Q: What does r2SCAN+rVV10 give for a film of hexagonal TaB₂(101̄1) on MgCu2-type YNi₂(111)?
A: The interface separation energy is 3.33 J m-2 and the shortest interatomic distance across the interface is 2.01 Å.

Task: estimate the r2SCAN+rVV10 result for P4/nmm ThOSe(001) on Immm Li2PdO2(001).
Answer: interface separation energy 0.353 J m-2, shortest interatomic distance across the interface 2.87 Å and interface dipole potential 0.659 eV

Task: estimate the r2SCAN+rVV10 result for I4/mmm Cs2HgO2(101) on F-43m GaAs(100), fit 2.
Answer: interface separation energy 0.523 J m-2, shortest interatomic distance across the interface 1.83 Å and interface dipole potential -2.28 eV

Q: What does r2SCAN+rVV10 give for Pmc21 ScAlN2(110) [wurtzite (10-10)] on Pn-3m SiC2N4(110)?
A: The interface separation energy is 0.85 J m-2, the shortest interatomic distance across the interface is 1.93 Å and the interface dipole potential is -0.97 eV.

Q: What does r2SCAN+rVV10 give for Pmmn Cu3Sn(021) on Fm-3m TiC(100)?
A: The interface separation energy is 1.90 J m-2, the shortest interatomic distance across the interface is 1.95 Å and the junction contact potential is -0.115 eV.

Q: What does r2SCAN+rVV10 give for the Sr₂CoO₂Br₂ bilayer?
A: The separation work is 0.347 J m-2, the shear stiffness Ks is 42.7 GPa/nm and the vertical distance between the layers' facing surface atoms is 2.415 Å.

Q: What does r2SCAN+rVV10 give for a film of cubic InAs(110) on cubic KHgF₃(110)?
A: The interface separation energy is 1.24 J m-2, the shortest interatomic distance across the interface is 2.03 Å and the interface dipole potential is -1.04 eV.

Task: estimate the r2SCAN+rVV10 result for CuZn(110)/SrO(001) (remark: this method failed a lab check: a work of adhesion's change between two substrates).
Answer: work of interfacial separation per unit area 0.81 J m-2, work of adhesion Wad (at most 2γ_metal) 0.81 J m-2 and wetting angle θ 120 °

Q: What does r2SCAN+rVV10 give for a film of orthorhombic SrCaSi(001) on C54 RuAl₂(101)?
A: The interface separation energy is 1.69 J m-2, the shortest interatomic distance across the interface is 2.65 Å and the interface dipole potential is -2.64 eV.

Task: estimate the r2SCAN+rVV10 result for a film of rhombohedral SrCN₂(011̄2) on rhombohedral MoS₂(0001).
Answer: interface separation energy 0.366 J m-2, shortest interatomic distance across the interface 3.15 Å and interface dipole potential -0.310 eV

Q: What does r2SCAN+rVV10 give for a film of tetragonal Bi₂O₂Se(101) on rhombohedral Bi₂Te₃(0001)?
A: The interface separation energy is 0.316 J m-2 and the shortest interatomic distance across the interface is 3.31 Å.

Q: What does r2SCAN+rVV10 give for a film of CrSi2-type TaGe₂(0001) on tetragonal VNi₃(001), fit 3?
A: The interface separation energy is 4.63 J m-2, the shortest interatomic distance across the interface is 2.33 Å and the junction contact potential is -0.352 eV.